* Gd2O2Te (I4/mmm), at 300 K: r2SCAN meta-GGA frequency at which the normalised accumulated lattice thermal conductivity for 100 nm crystallites reaches 50% 99 cm⁻¹, frequency at which the normalised accumulated lattice thermal conductivity for 100 nm crystallites reaches 90% 405 cm⁻¹
* Cu2GeSe4 (I-42m): r2SCAN meta-GGA bulk modulus 40 GPa
* Ba3PbBr4F4 (P4mm): r²SCAN+rVV10 electron effective mass m* 0.82 m₀
* orthorhombic Ag2SO4, Ag vacancy (V_Ag), in the growth that favours it most: r²SCAN with HSE06 band edges (remark: further charges may be stable) formation energy at the VBM for charge state 0 0.26 eV, formation energy at the VBM for charge state -1 1.38 eV
* NH4N5 (Pcca): HSE06 hybrid DFT calculated electronic band gap 7.2 eV
* CaGeO3 garnet, at 300 K: r2SCAN meta-GGA frequency at which the normalised accumulated lattice thermal conductivity for 100 nm crystallites reaches 50% 71 cm⁻¹, frequency at which the normalised accumulated lattice thermal conductivity for 100 nm crystallites reaches 90% 189 cm⁻¹
* ZnSc4Hf(AsO4)6 (Imm2), neutral O vacancy (V_O): r2SCAN meta-GGA change in net magnetic moment per vacancy 0.00 Bohr magnetons
* BaCu2GeS4 (P3121), K substitutional on Ba (K_Ba), in the growth that favours it most: r²SCAN with HSE06 band edges formation energy with the Fermi level at midgap -0.09 eV
* SrPd3Au9 (C2/m): r2SCAN meta-GGA lightness in the CIE L*a*b* color space 78, CIELAB red-green coordinate a* 2, CIELAB b* 4, CIELAB chroma 4
* LaCuGe (P-6m2), +1.5% biaxial strain in the (0001) plane: DFT (PBEsol) calculated electronic band gap 0.0 eV
* RhSnS (P21/c), Br substitutional on S (Br_S): r²SCAN with HSE06 band edges (remark: further charges may be stable) trap level Et − Ev (+1/0) 0.34 eV, trap depth Ec − Et (+1/0) 0.21 eV
* Cu6Ag (Immm): r2SCAN meta-GGA unscreened free-carrier plasma energy ħω_p 8.63 eV, minimum Drude plasma frequency over polarization directions 8.43 eV, negative of the ratio of the real to the imaginary part of the permittivity at 633 nm 1.4, opaque-surface solar absorptance α_sol 19 %, T_lum (film thickness 10 nm) 41 %, mean imaginary part of the interband dielectric function from 800 to 2500 nm 5.3
* monoclinic HfO2 (P21/c), Mg on Hf's site next to Mg on Hf's site: HSE06 hybrid DFT (remark: Mg_Hf–Mg_Hf(-4) may not be converged) trap level Et − Ev (-2/-4) 2.01 eV, trap depth Ec − Et (-2/-4) 3.68 eV
* Rb2PtBr2F4 (I4/mmm): r²SCAN shifted to the HSE06 gap calculated absorption onset energy minus bandgap 1.08 eV, absorption threshold for vertical transitions at α = 10 μm⁻¹ 3.88 eV, direct-transition absorption coefficient α(589 nm) 0.00 per μm, ideal solar cell efficiency for a 0.5 μm thick absorber with direct absorption only 1.2 %
* BaZnSn2F8 (P-1), electrons in the conduction band: HSE06 + SOC peak τ-scaled power factor σS²/τ at 300 K under the constraint abs(S) ≥ 100 μV K⁻¹ 18 ×10¹⁰ W/(m K² s)
* Rb2CaIrO6 (Fm-3m): r2SCAN meta-GGA calculated electronic band gap 0.0 eV